We ran HSE06 on RuWV2Ta2 (space group No. 99) and found that its cell volume (6 atoms) is 90.84 Å³.